Calculated properties

formula, space group, functional, result
S, P3121, rSCAN, volume of the conventional unit cell (3 atoms) 79.76 Å³
MgHfN2, P3m1, SCAN+rVV10, volume of the conventional unit cell (Z = 1) 48.69 Å³; volume per atom 12.17 Å³
La3Cu3As4, I-43d, r2SCAN+rVV10, volume of the conventional unit cell (Z = 4) 829.2 Å³; volume per atom 20.73 Å³
MgCuO2, I41/amd, SevenNet-0 (machine-learned potential), volume of the conventional unit cell 158.9 Å³; number of atoms in the cell 16; volume per atom 9.928 Å³